Calculated properties

formula, space group, functional, mean net atomic charge of Sr from Bader analysis [e], mean net atomic charge of Al from Bader analysis [e], mean net atomic charge of Sn from Bader analysis [e]
SrAl2Sn2, I4/mmm, r²SCAN, 1.42, 0.47, -1.18